DFT results

At the r2SCAN + spin-orbit coupling level, Cs2MnPo2 (Ibam) shows an orbital moment per Mn atom (M ∥ a) of 0.071 μB and a m_orb(Mn) for M ∥ b of 0.069 μB. According to r2SCAN+rVV10, BaEuMgSb2 (Cmc21) has an incompressibility of 36 GPa. At the HSE06+D3 level, In15S48SbSc16 (P1) shows a theoretical energy gap of 2.47 eV. According to r2SCAN+U, Mg2CdFeSb8O24 (Pmmm) has a magnetic moment per atom of 0.00 μB/atom.